Simulation summary

r2SCAN with spin–orbit coupling run on ZrP2Se6 (R3, rhombohedral) finished: undoped conductivity over relaxation time (a, 900 K) = 0.00038 ×10¹⁸ per Ω m s, undoped conductivity over relaxation time (c, 900 K) = 0.00014 ×10¹⁸ per Ω m s
r2SCAN meta-GGA run on U4Re7Si6 (Im-3m) finished: vibrational free energy (50 K) = 37 meV/atom, vibrational free energy (100 K) = 34 meV/atom, vibrational free energy (200 K) = 18 meV/atom, vibrational free energy (298 K) = -9 meV/atom, vibrational free energy (600 K) = -132 meV/atom, vibrational free energy (1000 K) = -355 meV/atom
r2SCAN+U run on V3MgO8 (P21/c, monoclinic) finished: elastic constant (C11) = 144 GPa, elastic constant (C12) = 71.9 GPa, elastic constant (C13) = 72.5 GPa, elastic constant (C22) = 185 GPa, elastic constant (C23) = 93.3 GPa, elastic constant (C33) = 169 GPa
r2SCAN+rVV10 run on rhombohedral BaGeF6(11-20) with a tetragonal MgF2(100) overlayer finished: work of separation = 0.404 J/m², shortest distance across = 2.00 Å, interface dipole = 0.983 eV